Calculated properties

compound; symmetry; functional; result
HfZrCS; R3m; r2SCAN; cell volume (hexagonal axes, Z = 3) 182.1 Å³
tetragonal Al6PtLa; P4/mmm, No. 123; r2SCAN; "cell volume 156.2 Å³; number of atoms in the cell 8"
monoclinic SnZn2Cu4GeSe8; C2, No. 5; PBEsol; "cell volume 707.0 Å³; number of atoms in the cell 32; volume per atom 22.09 Å³"
triclinic Pd3HfTe2Se6; P1, No. 1; r2SCAN; cell volume (Z = 1) 283.7 Å³